Formula & Symmetry & Functional & Result \\
\hline
Bi2AsS & R-3m & GGA-PBEsol & cell volume (hexagonal axes) 305.3 Å³; number of atoms in the cell 12 \\
monoclinic BaPt2SnBi & No. 11 & r²SCAN & cell volume (Z = 2) 253.1 Å³ \\